Computed values

When NaIn(TeO3)2 (Pbca) is calculated with r²SCAN + spin-orbit coupling, the SOC-induced valence-band spin splitting is 0.00 meV, the linear spin-splitting coefficient for holes is 0.00 eV Å, the SOC-induced conduction-band spin splitting is 0.00 meV and the spin-splitting parameter α of the conduction band is 0.00 eV Å.
When BaSn4(PO4)6 (R-3) is calculated with r²SCAN + spin-orbit coupling, the SOC-induced valence-band spin splitting is 0.00 meV, the linear spin-splitting coefficient for holes is 0.00 eV Å, the SOC-induced conduction-band spin splitting is 0.00 meV and the spin-splitting parameter α of the conduction band is 0.00 eV Å.